When HfV2O4 (I41/amd, No. 141) is calculated with r2SCAN, the conventional cell volume is 289.5 Å³ and the number of atoms in the cell is 28. We ran PBEsol on LaSc3GaN5 (R3m) and found that its conventional cell volume (hexagonal axes, Z = 3) is 358.9 Å³. When HfSiO4 (hafnium orthosilicate) (Cmmm, No. 65) is calculated with PBEsol, the unit cell volume is 121.8 Å³ and the number of formula units Z is 2. When NiCoSi4 (R-3m, No. 166) is calculated with PBE, the cell volume (hexagonal axes) is 233.8 Å³ and the number of formula units Z is 3. When BaCuSO (Pmmm, No. 47) is calculated with PBEsol, the unit cell volume is 78.77 Å³, the number of atoms in the cell is 4 and the volume per atom is 19.69 Å³. When MgCdZnS3 (P3m1, No. 156) is calculated with WC, the cell volume is 132.5 Å³, the number of atoms in the cell is 6 and the volume per atom is 22.08 Å³. When anti-K2NiF4-type Ca4Sb2O is calculated with r2SCAN, the cell volume is 359.9 Å³ and the number of atoms in the cell is 14. When PtRuGeSi (Pm, No. 6) is calculated with BLYP, the cell volume V (Z = 2) is 130.5 Å³. When AlB3N2As2 (R3m, No. 160) is calculated with GFN1-xTB (tight binding), the unit cell volume (hexagonal axes, Z = 3) is 264.5 Å³. We ran PET-MAD-S 1.6 (machine-learned potential) on Na4Br3Cl (Pm-3m, No. 221) and found that its volume of the conventional unit cell is 202.4 Å³, its number of formula units Z is 1 and its volume per atom is 25.29 Å³. We ran HISS on Ru2Si (P-62m) and found that its volume of the conventional unit cell (Z = 3) is 116.8 Å³. When wurtzite HgTe (P63mc) is calculated with PET-OMat-S (machine-learned potential), the conventional cell volume is 148.1 Å³, the number of formula units Z is 2 and the volume per atom is 37.02 Å³. We ran MACE-MPA-0+D3(BJ) (machine-learned potential) on AlTaO4 (aluminium tantalate) (C2/m, No. 12) and found that its cell volume V is 288.2 Å³ and its number of atoms in the cell is 24. We ran r2SCAN on YMgNi (P-62m, No. 189) and found that its cell volume V is 180.4 Å³ and its number of formula units Z is 3. We ran r2SCAN on LuNiSi2 (Cmcm, No. 63) and found that its cell volume is 246.6 Å³ and its number of atoms in the cell is 16. When Cr4N (Fdd2, No. 43) is calculated with r2SCAN, the cell volume (Z = 8) is 413.4 Å³.